TiSi<sub>2</sub> (021) (Cmcm)/cubic CdF<sub>2</sub> (110) stack by r2SCAN+rVV10 → smallest cross-interface atomic separation 1.69 Å, interface dipole Δ 0.678 eV